Simulation summary

DFT-r2SCAN predicts that HoAuIn (P-62m) has a volume of the conventional unit cell of 201.3 Å³, a number of formula units Z of 3 and a volume per atom of 22.37 Å³.
DFT-r2SCAN gives Mg2Cd3S2Se3 (Cm) a cell volume V (20 atoms) of 525.7 Å³.
DFT-r2SCAN gives chalcopyrite ZnSnAs2 a unit-cell volume (Z = 4) of 404.6 Å³.
r2SCAN+SOC gives LuIn3 (Pm-3m) a volume of the unit cell (Z = 1) of 94.65 Å³.
revPBE predicts that Sn4Ge3 (C2/m) has a volume of the unit cell (14 atoms) of 364.4 Å³ and a volume per atom of 26.03 Å³.
optPBE-vdW predicts that C18H19F2FeN6O3S2 (Cc) (remark: doubtful) has a volume of the unit cell of 2105 Å³ and a number of formula units Z of 4.
DFT (LDA) predicts that VMoN2 (P-3m1) has a unit cell volume of 35.92 Å³, a number of formula units Z of 1 and a volume per atom of 8.979 Å³.
DFT-PBEsol gives SrAgSn6 (P4/mmm) a unit cell volume (8 atoms) of 231.3 Å³.
PET-MAD-S 1.6+D3(BJ) (machine-learned potential) gives K3GaF6 (I4/m) a conventional cell volume of 316.3 Å³ and a number of formula units Z of 2.
DFT-PBEsol gives Si5C (I-4m2) a conventional cell volume of 196.3 Å³ and a number of formula units Z of 2.
DFT-r2SCAN predicts that CaHAsO4 (P2/c) has a cell volume of 165.8 Å³, a number of formula units Z of 2 and a volume per atom of 11.84 Å³.
DFT-HSE06 predicts that Ge13C (I-4m2) has a unit cell volume (Z = 2) of 592.4 Å³.
DFT-r2SCAN gives Ba2HfOS3 (P4/nmm) a unit-cell volume of 356.9 Å³ and a number of atoms in the cell of 14.
DFT-r2SCAN gives YGa (Pm-3m) a unit cell volume of 45.34 Å³, a number of atoms in the cell of 2 and a volume per atom of 22.67 Å³.
Stillinger-Weber (force field) predicts that ordered Cd0.5Hg0.5Se (R3m) has a unit cell volume (hexagonal axes) of 334.9 Å³ and a number of atoms in the cell of 12.
DFT-HSE06 gives TiRu2Al5 (Cm) a conventional cell volume of 238.3 Å³ and a number of formula units Z of 2.
DFT-r2SCAN gives NiSc2S4 (Imma) a cell volume V of 564.2 Å³, a number of formula units Z of 4 and a volume per atom of 20.15 Å³.
DFT-PBEsol predicts that Ba2SrWO6 (C2/m) has a volume of the conventional unit cell (20 atoms) of 312.4 Å³.
PET-OMat-S (machine-learned potential) predicts that Pb2MnTeO6 (Fm-3m) (remark: not the ground state) has a unit cell volume of 550.0 Å³ and a number of atoms in the cell of 40.
r2SCAN+U gives CuPt2TiO7 (P2/m) a unit cell volume (22 atoms) of 240.2 Å³ and a volume per atom of 10.92 Å³.
DFT-r2SCAN gives Rb2CaHgF6 (Fm-3m) a unit cell volume (Z = 4) of 726.4 Å³.
r2SCAN0+SOC predicts that Ga2AlBP4 (R3m) has a cell volume V (hexagonal axes, Z = 3) of 432.0 Å³ and a volume per atom of 18.00 Å³.
DFT-PBE predicts that Ca2PtSn (Fm-3m) has a unit cell volume (16 atoms) of 392.8 Å³.
DFT-PBE predicts that LiBC (P-6m2) has a unit cell volume (9 atoms) of 69.21 Å³.